Calculated properties

Crystal, Symmetry, Method, Remark, Result
NaAsF₄, #166, GGA-PBE, -, "volume of the conventional unit cell (hexagonal axes, Z = 3) 234.8 Å³; volume per atom 13.04 Å³"
A15 Nb₃Al, #223, GGA-PBEsol, -, volume of the conventional unit cell (Z = 2) 135.7 Å³
rock-salt BaO, Fm-3m, rigid-ion Morse (force field), -, volume of the conventional unit cell 166.5 Å³; number of atoms in the cell 8; volume per atom 20.81 Å³
Po2Te, P-3m1, r²SCAN, -, volume of the conventional unit cell 106.8 Å³; number of atoms in the cell 3
WNi3P4, P-6m2, r2SCAN+rVV10, -, volume of the conventional unit cell (16 atoms) 204.5 Å³
CrCo₂GaC, #123, HSE, doubtful, volume of the conventional unit cell 57.48 Å³; number of atoms in the cell 5; volume per atom 11.50 Å³
TiMoAgAl, #47, r²SCAN, -, volume of the conventional unit cell 62.54 Å³; number of formula units Z 1; volume per atom 15.63 Å³
W₂VSnTe₈, #156, rev-vdW-DF2, -, volume of the conventional unit cell (Z = 1) 319.2 Å³
Bi2MgI2, R-3m, r2SCAN+rVV10, -, "volume of the conventional unit cell (hexagonal axes, 15 atoms) 554.9 Å³"
MgCd₂Se₃, #186, GGA-PBE, -, volume of the conventional unit cell (Z = 2) 346.2 Å³
orthorhombic DyAlO₃, -, r²SCAN, -, volume of the conventional unit cell (Z = 4) 202.8 Å³
Ta₃MnCo₈, #115, r²SCAN, -, volume of the conventional unit cell 150.6 Å³; number of formula units Z 1